## GeSn7 (P-43m)
PBEsol results
computed band gap: 0.0 eV

## trigonal Al2BAs3 (P3m1, #156), on the lattice of Al2BP3
HSE06 results
computed band gap: 1.2 eV

## cubic LiScCo4 (F-43m, #216)
r2SCAN results
computed band gap: 0.0 eV

## orthorhombic RbPbSb (Pnma, #62)
r2SCAN+rVV10 results
computed band gap: 0.3 eV

## dolomite CaMgC2O6 (R-3)
optB88-vdW results
computed band gap: 5.2 eV

## tetragonal strontium carbodiimide (I4/mcm, #140)
HSE06 results
computed band gap: 4.3 eV

## cubic caesium auride (Pm-3m, #221), -2.4% biaxial strain in the (110) plane
TASK results
computed band gap: 2.4 eV
observed: unstrained CsAu (Pm-3m): optical gap = 2.5 eV (strong excitonic absorption threshold, weaker absorption at lower energies, optical absorption)

## orthorhombic YRhGe (Pnma, #62)
LDA results
computed band gap: 0.0 eV